First-principles data

Calculations on HfTiSiGeO8 (space group I-4m2) with PBE+U yield a unit-cell volume of 264.5 Å³, a number of atoms in the cell of 24 and a volume per atom of 11.02 Å³.

With DFT-r2SCAN, we obtain for PdPb2 (space group I4/mcm) a unit-cell volume of 283.6 Å³ and a number of formula units Z of 4.

With DFT-r2SCAN, we obtain for Hg2SSe (space group Pmmn) a unit-cell volume of 179.9 Å³, a number of atoms in the cell of 8 and a volume per atom of 22.49 Å³.

Calculations on Nb2WAu2 (space group I4/mmm, tetragonal) with LAK yield a unit-cell volume of 180.6 Å³ and a number of formula units Z of 2.

With DFT-HSE06, we obtain for KCuZrTe3 (space group Cmcm, orthorhombic) a unit-cell volume of 721.2 Å³ and a number of atoms in the cell of 24.

Calculations on ZnSc2Se4 (space group Fd-3m, cubic) with SevenNet-0 (machine-learned potential) yield a unit-cell volume of 1366 Å³ and a number of atoms in the cell of 56.

With DFT-PBEsol, we obtain for Al2GaN3 (space group Cm, monoclinic) a unit-cell volume (Z = 4) of 258.3 Å³.

Calculations on titanium monoboride (space group Cmcm, orthorhombic) with DFT (LDA) yield a unit-cell volume of 81.21 Å³ and a number of formula units Z of 4.

With DFT-r2SCAN, we obtain for Zr2GeN (space group P6_3/mmc, hexagonal) a unit-cell volume of 126.9 Å³ and a number of formula units Z of 2.

Calculations on In2GeSb2Te7 (space group P-3m1, trigonal) with r2SCAN+rVV10 yield a unit-cell volume (Z = 1) of 372.9 Å³.

Calculations on Ru2Ir (space group P-3m1) with DFT (LDA) yield a unit-cell volume of 80.31 Å³ and a number of atoms in the cell of 6.

Calculations on ZrTiGeSi3 (space group C2, monoclinic) with PET-OMat-S (machine-learned potential) yield a unit-cell volume of 191.9 Å³ and a number of formula units Z of 2.

Calculations on monoclinic Gd2MoO6 with DFT-r2SCAN yield a unit-cell volume (Z = 8) of 952.6 Å³ and a volume per atom of 13.23 Å³.

Calculations on SiGe3C4 (space group Pm-3m) with GFN1-xTB (tight binding) yield a unit-cell volume of 81.51 Å³, a number of formula units Z of 1 and a volume per atom of 10.19 Å³.

With DFT-HSE06, we obtain for Ru2CuNiAl4 (space group P4mm) a unit-cell volume of 103.0 Å³, a number of formula units Z of 1 and a volume per atom of 12.88 Å³.

With DFT-PBEsol, we obtain for Co6CuAg2Al6 (space group Fmmm) a unit-cell volume of 759.9 Å³, a number of atoms in the cell of 60 and a volume per atom of 12.67 Å³.

Calculations on Al3BSb4 (space group Amm2) with DFT-r2SCAN yield a unit-cell volume (16 atoms) of 425.1 Å³.

Calculations on Mn5CrO6 (space group P4_2/mmc, tetragonal) with r2SCAN+U yield a unit-cell volume of 310.6 Å³ and a number of atoms in the cell of 24.

Calculations on InAlNSb (space group R3m, rhombohedral) with DFT-r2SCAN yield a unit-cell volume (hexagonal axes) of 477.4 Å³ and a number of formula units Z of 6.

Calculations on Sc2Ag (space group I4/mmm, tetragonal) with DFT-r2SCAN yield a unit-cell volume (6 atoms) of 129.5 Å³.

With DFT-HSE06, we obtain for Ga4SnSb2Te (space group Fmm2, orthorhombic) a unit-cell volume (Z = 12) of 2823 Å³.

With EAM (force field), we obtain for TaPd2Cu (space group P4/mmm, tetragonal) a unit-cell volume of 60.55 Å³ and a number of formula units Z of 1.

With PET-OMat-S (machine-learned potential), we obtain for MnPdNi5 (space group Imm2, orthorhombic) a unit-cell volume of 160.2 Å³, a number of atoms in the cell of 14 and a volume per atom of 11.45 Å³.

With DFT-r2SCAN, we obtain for zincblende gallium arsenide (space group F-43m, cubic) a unit-cell volume (Z = 4) of 181.8 Å³ and a volume per atom of 22.73 Å³.